Q: What does PET-OMAD-S (machine-learned potential) give for MgPtCuSn [F-43m]?
A: The minimum optical phonon frequency ω_min at the Γ point (imaginary modes negative) is 71.24 cm-1.

Task: estimate the r²SCAN result for Ti4MoFe3 [P4/mmm].
Answer: mean atoms-in-molecules (AIM) charge on Ti 1.25 e, mean atoms-in-molecules (AIM) charge on Mo -1.05 e and mean atoms-in-molecules (AIM) charge on Fe -1.32 e

Q: What does r²SCAN shifted to the HSE06 gap give for NaPbInF6 [P42nm]?
A: The energy at which direct absorption first reaches 1 per micrometre is 6.05 eV, the calculated absorption onset relative to the band gap is 0.03 eV, the energy at which direct absorption first reaches 10 per micrometre is 6.07 eV, the α_direct at λ = 589 nm is 0.00 per μm and the theoretical maximum power conversion efficiency of a 0.5 μm thick solar cell from direct absorption is 0.0 %.

Task: estimate the r²SCAN+rVV10 result for F-43m ZnSe(100) on P-4m2 InGaAs2(001) [zincblende (100)], fit 3 (remark: not checked against measurements).
Answer: hole barrier from ZnSe into InGaAs2 -0.46 eV and electron barrier from InGaAs2 into ZnSe 1.08 eV

Task: estimate the r²SCAN result for CsGdO2 [P63/mmc].
Answer: net spin moment 0.00 μB per atom

Q: What does r²SCAN+U+rVV10 give for Tl2MoCl6 [I4/mmm]?
A: The ab-plane effective electron mass is 1.1 m_e and the electron m* (∥ c) is 26 m_e.

Task: estimate the r²SCAN result for BaZn2In [R3m].
Answer: small-sphere absorption in water over the 400–700 nm range 17 μm²/μm³ and small-sphere absorption in water over the 700–1350 nm range 7.4 μm²/μm³

Q: What does r²SCAN shifted to the HSE06 gap give for Rb3LaPu2O9 [P3m1]?
A: The calculated absorption onset relative to the band gap is 0.35 eV, the energy at which direct absorption first reaches 10 per micrometre is 2.90 eV, the α_direct at λ = 589 nm is 0.00 per μm and the theoretical maximum power conversion efficiency of a 0.5 μm thick solar cell from direct absorption is 4.9 %.